We ran DFT-r2SCAN on tetragonal CuCoSc<sub>2</sub> [P4/mmm, tetragonal] and found that its ħω_p (intraband, unscreened) is 5.26 eV, its lowest unscreened intraband plasma energy over electric-field directions is 5.14 eV, its lowest plasmon energy is 13.38 eV, its plasmonic FOM (−Re ε/Im ε) at 633 nm is 0.00, its solar absorptance of an opaque sample is 46 % and its daylight transmission at 10 nm thickness is 35 %.
When tetragonal Au<sub>3</sub>Pd<sub>4</sub>Sc [I4/mmm, tetragonal] is calculated with DFT-r2SCAN, the CIE 1976 lightness is 81, the CIE 1976 a* coordinate is 1, the colour coordinate b* is -2 and the CIE 1976 a,b chroma is 2.
We ran r²SCAN+rVV10 on monoclinic PdAg<sub>2</sub>Cs<sub>2</sub>Br<sub>6</sub> [C2/m, monoclinic] and found that its zz component of the Cs electric-field-gradient tensor in its principal axis system is -4.02 ×10²¹ V/m², its η<sub>Q</sub>(Cs) is 0.98, its magnitude of C<sub>Q</sub>(Cs) is 0.334 MHz, its highest ν<sub>NQR</sub>(Cs) is 0.064 MHz, its zz component of the Ag electric-field-gradient tensor in its principal axis system is 13.3 ×10²¹ V/m² and its η<sub>Q</sub>(Ag) is 0.60.
When the (110) face of tetragonal ReTaC [P4/nmm, tetragonal] is calculated with DFT-r2SCAN, the surface energy σ is 2.28 J/m².
When Zn3GaAlO6 [R3m] is calculated with HISS, the computed E<sub>g</sub> is 4.22 eV.
We ran r²SCAN+rVV10 on tetragonal CrCoS<sub>2</sub> [P-4m2, tetragonal] and found that its phonon free energy F<sub>ph</sub>(50 K) is 44 meV/atom, its phonon free energy F<sub>ph</sub>(100 K) is 42 meV/atom, its phonon free energy F<sub>ph</sub>(200 K) is 29 meV/atom, its phonon free energy F<sub>ph</sub>(298 K) is 6 meV/atom, its phonon free energy F<sub>ph</sub>(600 K) is -104 meV/atom and its phonon free energy F<sub>ph</sub>(1000 K) is -308 meV/atom.
When rhombohedral AgPt<sub>8</sub>Ca<sub>3</sub> [R3m, rhombohedral] is calculated with DFT-r2SCAN, the cell volume per atom is 18.2 Å^3/atom.
When hexagonal Ho<sub>3</sub>LiGeS<sub>7</sub> [P6<sub>3</sub>, hexagonal] is calculated with DFT-HSE06 (remark: 4f levels left out), the computed E<sub>g</sub> is 3.02 eV.